Calculated properties

PBEsol run on NpB6 (neptunium hexaboride) in P4/mmm finished: calculated band gap = 0.00 eV
r2SCAN run on NbTeSeI2 in C2/m finished: calculated band gap = 0.80 eV
HSE06 run on TiMgN2 in P2/c finished: calculated band gap = 1.36 eV
HSE06 run on Cd2BiBF4 in I-4 finished: calculated band gap = 1.52 eV